Calculated properties

| Compound | Space group | Method | Unit cell volume [Å³] | Number of formula units Z |
|---|---|---|---|---|
| Pd10CdIn | C2/m | OFR2 | 366.5 | 2 |